DFT results

Compound, Symmetry, Functional, Energy of mixing from BP and BAs in the P63mc structure [meV/atom]
B2AsP, Cm, LDA, 14.30